DFT results

compound & space group & theory & result \\
\hline
monoclinic Co$_3$Sc$_2$Si$_5$ & C2/c, no. 15 & r²SCAN & volume of the conventional unit cell (40 atoms) 542.0 Å³ \\
delafossite CuO$_2$Sc & R$\bar{3}$m, no. 166 & r²SCAN & volume of the conventional unit cell (hexagonal axes, Z = 3) 153.9 Å³ \\
MoGe & P213 & PBEsol & volume of the conventional unit cell 120.8 Å³; number of atoms in the cell 8 \\
monoclinic NbO$_8$Ti$_3$ & C2/m, no. 12 & PBEsol & volume of the conventional unit cell (24 atoms) 257.0 Å³ \\
hexagonal GaNaS$_2$ & P$\bar{6}$m2, no. 187 & r2SCAN+D3(BJ) & volume of the conventional unit cell (Z = 2) 194.4 Å³ \\
wurtzite AlAs & P6$_3$mc, no. 186 & WC & volume of the conventional unit cell (Z = 2) 91.75 Å³; volume per atom 22.94 Å³ \\
rhombohedral Al$_4$As$_4$TeZn & R3m, no. 160 & HSE06 & volume of the conventional unit cell (hexagonal axes) 720.1 Å³; number of atoms in the cell 30 \\
orthorhombic BiCoTe & Pmn2$_1$, no. 31 & HSE06 & volume of the conventional unit cell (6 atoms) 131.8 Å³ \\